First-principles data

[DFT-r2SCAN] Rb2CeO3 in C2/m, at 300 K: lattice thermal conductivity (a) = 1.7 W/(m K), lattice thermal conductivity (b) = 1.3 W/(m K), lattice thermal conductivity (c) = 0.96 W/(m K)
[DFT-r2SCAN] LiLa2NbO6 in P2_1/c, at 300 K: lattice thermal conductivity (a) = 2.2 W/(m K), lattice thermal conductivity (b) = 1.6 W/(m K), lattice thermal conductivity (c) = 2.2 W/(m K)
[DFT-r2SCAN] Ta2Co2GaSb in I-42d, at 600 K: lattice thermal conductivity (a) = 8.0 W/(m K), lattice thermal conductivity (b) = 8.0 W/(m K), lattice thermal conductivity (c) = 7.1 W/(m K)
[r²SCAN+rVV10] Ag4HfTe4 in I-42m, at 300 K: lattice thermal conductivity (a) = 0.92 W/(m K), lattice thermal conductivity (b) = 0.92 W/(m K), lattice thermal conductivity (c) = 0.55 W/(m K)